First-principles data

| compound | symmetry | system | functional | remark | result | measured |
|---|---|---|---|---|---|---|
| PbBa$_3$Cl$_8$ | Pm$\bar{3}$m | - | r²SCAN+rVV10 | - | total magnetic moment per atom 0.00 Bohr magnetons per atom | - |
| Cr$_2$S$_2$Cl | Pnma | - | r2SCAN meta-GGA | - | maximum atomic magnetic moment μ$_{max}$ 3.35 Bohr magnetons; net magnetization 0.00 T; energy change from FM to the most stable non-FM ordering -6 meV per magnetic atom | - |
| RbO$_3$Br | R3m | -0.5% equibiaxial strain in (0001) | DFT (PBEsol) | - | E$_{strained}$ − E$_{unstrained}$ 0.215 meV atom⁻¹; ⟨σ$_∥$⟩ (tension positive) -0.239 GPa | - |
| vacancy-ordered double perovskite Cs2SnCl6 | Fm-3m | -0.5% biaxial strain in the (001) plane | AM05 | doubtful | hole conductivity effective mass (directional harmonic mean) 2.053 mₑ | - |
| Pt$_2$TlS$_3$ | P$\bar{3}$m1 | - | r2SCAN meta-GGA | - | mean atomic volume 22.3 Å3/atom | - |
| MgZnSSe | R3m | - | DFT (PBE) | - | mean atomic volume 23.3 Å3/atom | - |
| AgKS | P6$_3$/mmc | - | r²SCAN+rVV10 | - | total magnetic moment per atom 0.00 Bohr magnetons per atom | - |
| LuYO$_3$ | P3m1 | +2% (11$\bar{2}$0) biaxial strain, out-of-plane dimension fixed | PET-MAD-S 1.6 (machine-learned potential) | - | E$_{strained}$ − E$_{unstrained}$ 9.780 meV atom⁻¹; ⟨σ$_∥$⟩ (tension positive) 5.734 GPa | - |
| V$_2$TlCs$_3$O$_6$F$_2$ | P$\bar{3}$m1 | - | BEEF-vdW | - | mean atomic volume 23.6 Å3/atom | - |
| SnSi$_2$CGe$_2$ | Imm2 | (100) facet, slab thickness = 5.8 Å | WC | - | calculated band-gap energy 0.00 eV | - |
| AuCdCsO$_2$ | Cmme | - | r²SCAN+rVV10 | - | total magnetic moment per atom 0.00 Bohr magnetons per atom | - |
| Na2BaFeO5 | P4/nmm | - | r²SCAN+U | - | total magnetic moment per atom 0.00 Bohr magnetons per atom | - |
| Mg$_2$BaP$_2$ | P$\bar{3}$m1 | +2.25% equibiaxial strain in (0001) | WC | - | hole conductivity effective mass (directional harmonic mean) 0.326 mₑ; E$_{strained}$ − E$_{unstrained}$ 8.223 meV atom⁻¹; ⟨σ$_∥$⟩ (tension positive) 2.368 GPa | - |
| NiLiSi | P6$_3$/mmc | - | r2SCAN meta-GGA | - | mean atomic volume 11.5 Å3/atom | - |
| BaTe | Cmcm | - | HSE06 hybrid DFT | - | calculated band-gap energy 1.97 eV | - |
| GaBAs$_2$ | P$\bar{4}$m2 | +2% equibiaxial strain in (001) | PET-MAD-S 1.6 (machine-learned potential) | - | E$_{strained}$ − E$_{unstrained}$ 7.993 meV atom⁻¹; ⟨σ$_∥$⟩ (tension positive) 3.453 GPa | - |
| Ti$_2$SbTe | P$\bar{6}$m2 | - | DFT (PBEsol) | - | D$_{calc}$ 6.80 g/cm³; density of states at the Fermi energy 0.97 per eV per atom | - |
| Al$_4$RuOs | C2/m | - | DFT (PBEsol) | - | calculated band-gap energy 0.00 eV | - |
| YPrS$_3$ | R32 | - | r2SCAN meta-GGA | - | mean atomic volume 27.1 Å3/atom | - |
| Ti3AlC | Pm-3m | -2.25% biaxial strain in the (001) plane | r²SCAN+rVV10 | - | electronic DOS in a window of about ±0.2 eV centered on the Fermi energy 0.571 states/eV per atom; E$_{strained}$ − E$_{unstrained}$ 18.79 meV atom⁻¹; ⟨σ$_∥$⟩ (tension positive) -9.645 GPa | - |
| hcp Re | P6$_3$/mmc | - | DFT (PBE) | doubtful | electronic DOS in a window of about ±0.2 eV centered on the Fermi energy 0.860 states/eV per atom | - |
| fluorite-type CoSi$_2$ | - | +2% strain applied along the [110] axis | r2SCAN meta-GGA | - | bulk resistivity at room temperature 9.4 μΩ cm | unstrained CoSi2 (Fm-3m): resistivity = 15 μΩ cm (single crystal, 298 K, high residual resistivity from defects) |
| Sr$_{2}$MnCrO$_{6}$ | I4/mmm, no. 139 | - | r²SCAN+U | - | maximum atomic magnetic moment μ$_{max}$ 2.46 Bohr magnetons; net magnetization 0.11 T; energy change from FM to the most stable non-FM ordering -112.3 meV per magnetic atom | - |
| Ag | - | neutral monovacancy ($\mathrm{V_{Ag}}$), 27-atom host supercell | DFT (PBEsol) | - | mean radial displacement of the defect's first coordination shell (positive outward) -0.030 Å; largest atomic shift in the host crystal 0.030 Å | - |